Simulation summary

1. rhombohedral SnNaAs [R3m]: HSE06+D3 formation energy -0.35 eV per atom
2. tetragonal Cu4Ca2SbAs3 [P-4m2]: r²SCAN formation energy -0.53 eV per atom
3. trigonal Ga3InAs4 [P3m1]: vdW-DF3-opt1 formation energy -0.25 eV per atom
4. orthorhombic RuNb2Ta3 [Imma]: r²SCAN formation energy -0.21 eV per atom
5. Zr2Co2SnTe [P-4m2]: r²SCAN+rVV10 formation energy -0.67 eV per atom
6. orthorhombic InLaTe2 [Amm2]: PET-OMAD-S (machine-learned potential) formation energy -1.04 eV per atom
7. 1T-titanium disulphide: OFR2 formation energy -1.44 eV per atom; vs observed: formation enthalpy -97.3 kcal/mol (α, 298 K)
8. tetragonal InZr2Hf [P4/mmm]: r²SCAN formation energy -0.26 eV per atom
9. monoclinic YTmTl2Se4 [P2/m]: r²SCAN+rVV10 formation energy -1.60 eV per atom
10. Sc2TeSe [P-6m2]: HSE06 (remark: doubtful: it includes the strain energy of another functional's geometry) formation energy -1.51 eV per atom
11. tetragonal GaCuMg6 [I4/mmm]: vdW-DF-cx (remark: doubtful: it includes the strain energy of another functional's geometry) formation energy -0.03 eV per atom
12. trigonal Au2KRb3H6 [P-3m1]: r²SCAN formation energy -0.25 eV per atom
13. tetragonal Nb2Ni2Si3Ge [P4mm]: HSE06 formation energy -0.22 eV per atom
14. orthorhombic InBiSr2S5 [Cmc21]: r²SCAN+rVV10 formation energy -1.47 eV per atom
15. orthorhombic Sn3Ga4Au4 [Immm]: r²SCAN formation energy -0.08 eV per atom
16. UMnB4 [Pbam]: r²SCAN formation energy -0.56 eV per atom
17. orthorhombic PtMg2Ca [Cmcm]: r²SCAN formation energy -0.68 eV per atom
18. tetragonal TiPtGeSi [P4mm]: HSE06 formation energy -0.48 eV per atom
19. trigonal MnLaSbO6 [P312]: r²SCAN+U formation energy -2.44 eV per atom
20. rhombohedral TaN2H [R3m]: r²SCAN+rVV10 formation energy -0.88 eV per atom
21. cubic Cd3MnTe4 [P-43m]: r²SCAN (remark: not the ground state) formation energy -0.57 eV per atom
22. monoclinic IrNi2Y2 [C2/c]: r²SCAN formation energy -0.55 eV per atom
23. rhombohedral BiLi2SbSe4 [R-3m]: r²SCAN+rVV10 formation energy -0.77 eV per atom
24. tetragonal CrInCl2F [P4/mmm]: r²SCAN+U formation energy -1.59 eV per atom